VOCl (Pmmn)
functional: HSEsol
cell volume V (Z = 2): 102.4 Å³
volume per atom: 17.07 Å³

Li4Pd2HF (P-3m1)
functional: DFT-r2SCAN
cell volume V (8 atoms): 87.04 Å³
volume per atom: 10.88 Å³

GaAu$_2$Sb$_2$ (Cmc2$_1$, no. 36)
functional: DFT-HSE06
cell volume V (Z = 4): 479.1 Å³

sodium iron phosphate (Cmcm, no. 63)
functional: r2SCAN+U
cell volume V: 310.5 Å³
number of formula units Z: 4